Computed values

r2SCAN+rVV10 gives CaSbAs in Cmcm a convex hull distance ΔE_hull of 60 meV/atom, an energy of cohesion of 3.49 eV/atom, a density of states at the Fermi level of 0.32 per eV per atom, a bare electronic specific heat coefficient γ of 2.25 mJ/(mol K²), a density ρ of 5.14 g/cm³ and a spin-orbit-corrected formation energy per atom of -0.803 eV/atom.
In experiments on AgGaTe2 (I-42d), the linear thermal expansion coefficient is 4.2 10⁻⁶/K and the standard entropy is 186.8 J/(mol K) (298 K, EMF). DFT (PBEsol) predicts that chalcopyrite silver gallium telluride (AgGaTe2) has an αV/3 (300 K) of 6.622 10⁻⁶/K, a Grüneisen constant γ at 300 K of 0.726, a molar heat capacity at constant pressure and 300 K of 97.00 J/(mol K) and an entropy at 298.15 K of 177.40 J/(mol K).
r2SCAN meta-GGA predicts that yttrium magnesium silicide (Y₂MgSi₂) in P4/mbm, No. 127 has a convex hull distance ΔE_hull of 0.0 meV/atom, an energy of cohesion of 4.64 eV/atom, a density of states at the Fermi level of 0.29 per eV per atom, a bare electronic specific heat coefficient γ of 3.40 mJ/(mol K²) and a density ρ of 3.94 g/cm³.
r2SCAN meta-GGA gives Mn2RhPt9 in P4/mmm a convex hull distance ΔE_hull of 10 meV/atom, an energy of cohesion of 5.60 eV/atom, a density of states at the Fermi level of 0.97 per eV per atom, a bare electronic specific heat coefficient γ of 27.4 mJ/(mol K²), a density ρ of 18.19 g/cm³ and a spin-orbit-corrected formation energy per atom of -0.332 eV/atom.
PBEsol+DMFT predicts that NbNi3 in Fmmm has a Sommerfeld coefficient γ of 4.588 mJ/(mol K²).
r2SCAN meta-GGA predicts that intermetallic RhPtIn₂ in P4/mmm, No. 123 has a convex hull distance ΔE_hull of 82 meV/atom, an energy of cohesion of 4.47 eV/atom, a density of states at the Fermi level of 0.37 per eV per atom, a bare electronic specific heat coefficient γ of 3.48 mJ/(mol K²), a density ρ of 12.83 g/cm³ and a spin-orbit-corrected formation energy per atom of -0.467 eV/atom.
r2SCAN meta-GGA predicts that indium zirconium nitride (InZr₄N₃) in P6₃/mmc, No. 194 has a convex hull distance ΔE_hull of 0.0 meV/atom, an energy of cohesion of 6.53 eV/atom, a density of states at the Fermi level of 0.25 per eV per atom, a bare electronic specific heat coefficient γ of 4.80 mJ/(mol K²) and a density ρ of 7.36 g/cm³.
r2SCAN+rVV10 predicts that a-Se₇₂Ga₂₈ (remark: a learned potential made the glass) has a phonon contribution to the entropy at 300 K of 4.79 k_B per atom and a zero-point vibrational energy (ZPVE) of 27.2 meV/atom.
r2SCAN meta-GGA predicts that tetragonal scheelite BiVO4 in I41/a has a S_vib(50 K) of 16.2 J/(mol K), a S_vib(100 K) of 45.6 J/(mol K), a S_vib(200 K) of 99.0 J/(mol K), a S_vib(298 K) of 141.0 J/(mol K), a S_vib(600 K) of 230.4 J/(mol K) and a S_vib(1000 K) of 303.6 J/(mol K).
r2SCAN meta-GGA predicts that neodymium iron gallium sulfide (Nd₃FeGaS₇) in P6₃, No. 173 has a S_vib(50 K) of 42 J/(mol K), a S_vib(100 K) of 127 J/(mol K), a S_vib(200 K) of 276 J/(mol K), a S_vib(298 K) of 382 J/(mol K), a S_vib(600 K) of 582 J/(mol K) and a S_vib(1000 K) of 732 J/(mol K).
r2SCAN meta-GGA predicts that calcium copper tin oxide (CaCu₃Sn₄O₁₂) in Im3̄, No. 204 has a S_vib(50 K) of 20 J/(mol K), a S_vib(100 K) of 92 J/(mol K), a S_vib(200 K) of 254 J/(mol K), a S_vib(298 K) of 392 J/(mol K), a S_vib(600 K) of 694 J/(mol K) and a S_vib(1000 K) of 936 J/(mol K).
r2SCAN+rVV10 predicts that BiCrSe2 in R-3m has a convex hull distance ΔE_hull of 16 meV/atom, an energy of cohesion of 3.52 eV/atom, a density of states at the Fermi level of 0.14 per eV per atom, a bare electronic specific heat coefficient γ of 1.36 mJ/(mol K²), a density ρ of 7.14 g/cm³ and a spin-orbit-corrected formation energy per atom of -0.590 eV/atom.
r2SCAN meta-GGA gives Sr7Zr(BO3)6 in R-3 a constant-volume heat capacity at 50 K of 122 J/(mol K), a constant-volume heat capacity at 100 K of 282 J/(mol K), a constant-volume heat capacity at 200 K of 454 J/(mol K), a constant-volume heat capacity at 298 K of 547 J/(mol K), a constant-volume heat capacity at 600 K of 691 J/(mol K) and a constant-volume heat capacity at 1000 K of 752 J/(mol K).
r2SCAN meta-GGA predicts that MnPtZn4 in P21/m has a convex hull distance ΔE_hull of 38 meV/atom, an energy of cohesion of 2.78 eV/atom, a density of states at the Fermi level of 0.28 per eV per atom, a bare electronic specific heat coefficient γ of 3.96 mJ/(mol K²), a density ρ of 10.1 g/cm³ and a spin-orbit-corrected formation energy per atom of -0.303 eV/atom.
a learned potential, harmonic, at constant volume, without any electrons' part, on a structure that the potential relaxed and DFT didn't gives CuTa2O6 in P21/c (element: Cu) a lattice specific heat Cv at 298 K (harmonic phonons, ML potential) of 170.1 J/(mol K).
r2SCAN, quasi-harmonic to first order, at constant pressure, with the electrons' part, if any predicts that copper nickel vanadium oxide (CuNiV₄O₁₂) in C2, No. 5 has a constant-pressure heat capacity Cp at 300 K computed with the r2SCAN functional of 329 J/(mol K).
r2SCAN meta-GGA predicts that PdFeOTe in P4/nmm, No. 129 has a S_vib(50 K) of 19.2 J/(mol K), a S_vib(100 K) of 51.2 J/(mol K), a S_vib(200 K) of 101.2 J/(mol K), a S_vib(298 K) of 136.0 J/(mol K), a S_vib(600 K) of 202.0 J/(mol K) and a S_vib(1000 K) of 252.4 J/(mol K).
PBEsol+DMFT predicts that a sheet of Ni3GeTe2 in P63/mmc (2 layers) has a Sommerfeld coefficient γ of 9.000 mJ/(mol K²).
r2SCAN meta-GGA predicts that intermetallic Sc₅TaCo₆ in Immm, No. 71 has a convex hull distance ΔE_hull of 0.0 meV/atom, an energy of cohesion of 5.01 eV/atom, a density of states at the Fermi level of 0.32 per eV per atom, a bare electronic specific heat coefficient γ of 9.1 mJ/(mol K²), a density ρ of 6.89 g/cm³ and a spin-orbit-corrected formation energy per atom of -0.311 eV/atom.
r2SCAN meta-GGA predicts that zinc nickel selenide (ZnNi₂Se₃) in P3̄m1, No. 164 has a convex hull distance ΔE_hull of 194 meV/atom, an energy of cohesion of 3.38 eV/atom, a density of states at the Fermi level of 0.17 per eV per atom, a bare electronic specific heat coefficient γ of 2.40 mJ/(mol K²) and a density ρ of 6.65 g/cm³.
a learned potential, harmonic, at constant volume, without any electrons' part, on a structure that the potential relaxed and DFT didn't gives NiAs-type palladium antimonide (PdSb) a lattice specific heat Cv at 298 K (harmonic phonons, ML potential) of 48.2 J/(mol K).
r2SCAN meta-GGA gives intermetallic ZrWRh₆ in P4/mmm, No. 123 a convex hull distance ΔE_hull of 0.0 meV/atom, an energy of cohesion of 6.31 eV/atom, a density of states at the Fermi level of 0.54 per eV per atom, a bare electronic specific heat coefficient γ of 10.16 mJ/(mol K²), a density ρ of 12.69 g/cm³ and a spin-orbit-corrected formation energy per atom of -0.518 eV/atom.
r2SCAN meta-GGA predicts that intermetallic Sc₄NiRu₂Sn in R3̄m, No. 166 has a convex hull distance ΔE_hull of 67 meV/atom, an energy of cohesion of 5.15 eV/atom, a density of states at the Fermi level of 0.40 per eV per atom, a bare electronic specific heat coefficient γ of 7.52 mJ/(mol K²), a density ρ of 6.61 g/cm³ and a spin-orbit-corrected formation energy per atom of -0.568 eV/atom.
PBEsol+DMFT predicts that Cu2PbS2Te in Imm2 has a Sommerfeld coefficient γ of 11.592 mJ/(mol K²).
r2SCAN meta-GGA gives Pt5AlGe in P4/mmm a convex hull distance ΔE_hull of 3 meV/atom, an energy of cohesion of 5.73 eV/atom, a density of states at the Fermi level of 0.42 per eV per atom, a bare electronic specific heat coefficient γ of 6.93 mJ/(mol K²), a density ρ of 16.42 g/cm³ and a spin-orbit-corrected formation energy per atom of -0.563 eV/atom.
r2SCAN meta-GGA gives intermetallic Sc₃RhGa₂ in P4/mmm, No. 123 a convex hull distance ΔE_hull of 27 meV/atom, an energy of cohesion of 4.65 eV/atom, a density of states at the Fermi level of 0.45 per eV per atom, a bare electronic specific heat coefficient γ of 6.36 mJ/(mol K²) and a density ρ of 5.82 g/cm³.
PBEsol+DMFT gives intermetallic WMn₂Ga in P4/mmm, No. 123 a Sommerfeld coefficient γ of 13.592 mJ/(mol K²).
r2SCAN meta-GGA predicts that barium silver sulfide (BaAg₂S₂) in P3̄m1, No. 164 has an entropy at 298.15 K of 215.15 J/(mol K).
r2SCAN meta-GGA predicts that yttrium cobalt nickel germanide (Y₂Co₃NiGe₄) in P4̄m2, No. 115 has a convex hull distance ΔE_hull of 59 meV/atom, an energy of cohesion of 4.80 eV/atom, a density of states at the Fermi level of 0.64 per eV per atom, a bare electronic specific heat coefficient γ of 15.1 mJ/(mol K²) and a density ρ of 7.46 g/cm³.
r2SCAN meta-GGA predicts that Sr10InRu4O20 in I4/m has a convex hull distance ΔE_hull of 1 meV/atom, an energy of cohesion of 5.32 eV/atom, a density of states at the Fermi level of 0.05 per eV per atom, a bare electronic specific heat coefficient γ of 4.5 mJ/(mol K²) and a density ρ of 5.79 g/cm³.
PBEsol+DMFT predicts that a (001) slab of intermetallic IrCo in I4₁/amd, No. 141 (7.4 Å film) has a Sommerfeld coefficient γ of 16.662 mJ/(mol K²).
PBEsol+DMFT gives intermetallic ScTi₂Al₄ in I4/mmm, No. 139 a Sommerfeld coefficient γ of 17.955 mJ/(mol K²).